Within r2SCAN+rVV10 and r2SCAN, 3R-WSe2 (R3m) is found to have a most intense Raman peak of 255 cm⁻¹, a strongest Raman peak area as % of total spectral area of 75, a Raman efficiency (strongest line) of 2800 ×10⁻⁹ per cm per sr, a summed Raman efficiency ΣS_i (all peaks) of 3800 ×10⁻⁹ per cm per sr and a Tr(ε∞)/3 of 11.69.
Within r2SCAN+rVV10 and r2SCAN, ordered Ba2Ge0.5Si0.5S4 (Pmc21, #26) is found to have a most intense Raman peak of 425 cm⁻¹, a strongest Raman peak area as % of total spectral area of 17, a Raman efficiency (strongest line) of 330 ×10⁻⁹ per cm per sr, a summed Raman efficiency ΣS_i (all peaks) of 2000 ×10⁻⁹ per cm per sr and a Tr(ε∞)/3 of 4.86.
Within r²SCAN, magnesium diselenite (Pbcn, #60) is found to have a most intense Raman peak of 861 cm⁻¹, a strongest Raman peak area as % of total spectral area of 21, a Raman efficiency (strongest line) of 420 ×10⁻⁹ per cm per sr, a summed Raman efficiency ΣS_i (all peaks) of 2000 ×10⁻⁹ per cm per sr and a Tr(ε∞)/3 of 3.47.
Within r²SCAN, SrPt2 (Fd-3m) is found to have a most intense Raman peak of 150 cm⁻¹.
Within r²SCAN, La3InO6 (Cmc21, #36) is found to have a most intense Raman peak of 448 cm⁻¹, a strongest Raman peak area as % of total spectral area of 9, a Raman efficiency (strongest line) of 65 ×10⁻⁹ per cm per sr, a summed Raman efficiency ΣS_i (all peaks) of 750 ×10⁻⁹ per cm per sr and a Tr(ε∞)/3 of 4.21.
Zr6O11 (Pmm2, #25) was studied in r²SCAN, where its most intense Raman peak equals 629 cm⁻¹, its strongest Raman peak area as % of total spectral area equals 19, its Raman efficiency (strongest line) equals 1100 ×10⁻⁹ per cm per sr, its summed Raman efficiency ΣS_i (all peaks) equals 5900 ×10⁻⁹ per cm per sr and its Tr(ε∞)/3 equals 6.63.
zinc sulfide (P3m1, #156) was studied in r²SCAN, where its most intense Raman peak equals 275 cm⁻¹, its strongest Raman peak area as % of total spectral area equals 24, its Raman efficiency (strongest line) equals 9.3 ×10⁻⁹ per cm per sr, its summed Raman efficiency ΣS_i (all peaks) equals 39 ×10⁻⁹ per cm per sr and its Tr(ε∞)/3 equals 5.42. As measured, ZnS (zincblende, F-43m) has an electronic permittivity of 5.35.
Within r²SCAN, Mg3Ta2O8 (C2/c) is found to have a most intense Raman peak of 838 cm⁻¹, a strongest Raman peak area as % of total spectral area of 21, a Raman efficiency (strongest line) of 69 ×10⁻⁹ per cm per sr, a summed Raman efficiency ΣS_i (all peaks) of 330 ×10⁻⁹ per cm per sr and a Tr(ε∞)/3 of 3.46.
Within r2SCAN+rVV10 and r2SCAN, BaYCuTe3 (Cmcm, #63) is found to have a most intense Raman peak of 55 cm⁻¹, a strongest Raman peak area as % of total spectral area of 22, a Raman efficiency (strongest line) of 440 ×10⁻⁹ per cm per sr, a summed Raman efficiency ΣS_i (all peaks) of 2000 ×10⁻⁹ per cm per sr and a Tr(ε∞)/3 of 8.12.
Within r²SCAN, CaLu2O4 (Cmcm, #63) is found to have a most intense Raman peak of 377 cm⁻¹, a strongest Raman peak area as % of total spectral area of 32, a Raman efficiency (strongest line) of 35 ×10⁻⁹ per cm per sr, a summed Raman efficiency ΣS_i (all peaks) of 110 ×10⁻⁹ per cm per sr and a Tr(ε∞)/3 of 3.96.
calcium tellurate (Pbcn, #60) was studied in r²SCAN, where its most intense Raman peak equals 791 cm⁻¹, its strongest Raman peak area as % of total spectral area equals 36, its Raman efficiency (strongest line) equals 220 ×10⁻⁹ per cm per sr, its summed Raman efficiency ΣS_i (all peaks) equals 610 ×10⁻⁹ per cm per sr and its Tr(ε∞)/3 equals 3.26.
LiMgAs (F-43m) was studied in r²SCAN, where its most intense Raman peak equals 327 cm⁻¹, its strongest Raman peak area as % of total spectral area equals 93, its Raman efficiency (strongest line) equals 140 ×10⁻⁹ per cm per sr, its summed Raman efficiency ΣS_i (all peaks) equals 150 ×10⁻⁹ per cm per sr and its Tr(ε∞)/3 equals 6.81.
half-Heusler HfIrSb was studied in r²SCAN, where its most intense Raman peak equals 163 cm⁻¹, its strongest Raman peak area as % of total spectral area equals 53, its Raman efficiency (strongest line) equals 3000 ×10⁻⁹ per cm per sr, its summed Raman efficiency ΣS_i (all peaks) equals 5600 ×10⁻⁹ per cm per sr and its Tr(ε∞)/3 equals 14.30.